Simulation summary

formula & space group & theory & result \\
\hline
orthorhombic YCoC$_{2}$ & Amm2 & r2SCAN+rVV10 & unit-cell volume (8 atoms) 94.72 Å³ \\
orthorhombic Cu$_{2}$MgSiS$_{4}$ & Pmn2$_{1}$ & DFT (PBE) & unit-cell volume 305.1 Å³; number of atoms in the cell 16; volume per atom 19.07 Å³ \\
tetragonal SiGe$_{2}$C & P-4m2 & DFT (PBEsol) & unit-cell volume 65.61 Å³; number of formula units Z 1 \\
Na16W5Mo3O32 & P-43m & r2SCAN meta-GGA & unit-cell volume 748.7 Å³; number of formula units Z 1 \\
hexagonal W$_{3}$O$_{6}$(P$_{2}$O$_{7}$) & P-62m & DFT (PBEsol) & unit-cell volume (Z = 2) 510.5 Å³ \\
hexagonal Pd$_{2}$V$_{3}$TeS$_{6}$ & P-62m & r2SCAN meta-GGA & unit-cell volume 200.3 Å³; number of formula units Z 1 \\
rhombohedral Fe$_{4}$PbSi$_{3}$ & R3 & MACE-MPA-0 (machine-learned potential) & unit-cell volume (hexagonal axes) 316.3 Å³; number of formula units Z 3; volume per atom 13.18 Å³ \\
rhombohedral MgPt$_{3}$Ga$_{3}$ & R-3 & r2SCAN meta-GGA & unit-cell volume (hexagonal axes) 683.8 Å³; number of atoms in the cell 42 \\
triclinic Hf$_{26}$O$_{49}$Se$_{3}$ & P1 & r2SCAN meta-GGA & unit-cell volume 946.1 Å³; number of formula units Z 1 \\
NbMnSb & F-43m & r2SCAN meta-GGA & unit-cell volume 225.0 Å³; number of atoms in the cell 12 \\
Zr2PtPdGa2 & Amm2 & r2SCAN meta-GGA & unit-cell volume (12 atoms) 205.1 Å³ \\
orthorhombic TiSi$_{3}$O$_{8}$ & Cmmm & PBE+U & unit-cell volume 210.6 Å³; number of formula units Z 2 \\
tetragonal HfZr$_{4}$ & I4/m & r2SCAN meta-GGA & unit-cell volume 231.6 Å³; number of atoms in the cell 10 \\
cubic SnSi$_{2}$ & Fm-3m & DFT (PBE) & unit-cell volume 281.6 Å³; number of formula units Z 4 \\
Zr3Au2N2 & P63/mmc & r2SCAN meta-GGA & unit-cell volume 218.5 Å³; number of formula units Z 2; volume per atom 15.61 Å³ \\
K6OS2 & P-3m1 & MACE-MPA-0 (machine-learned potential) & unit-cell volume (Z = 1) 248.1 Å³; volume per atom 27.56 Å³ \\